First-principles data

(101) ZnCoSrP surface in P4/nmm, film thickness 3.5 Å / PBEsol+DMFT / electronic heat capacity coefficient γ: 10.796 mJ/(mol K²)
FeCrSb4 in P2/m / r²SCAN / energy above hull: 70 meV/atom / cohesive energy: 3.03 eV/atom / states at Fermi level: 0.53 per eV per atom / unenhanced Sommerfeld coefficient: 7.50 mJ/(mol K²) / density: 7.48 g/cm³ / formation energy with spin-orbit coupling: 0.022 eV/atom